DFT results

- NbMoN2 (space group P63/mmc): DFT (r2SCAN) unit cell volume (8 atoms) 83.53 Å³, volume per atom 10.44 Å³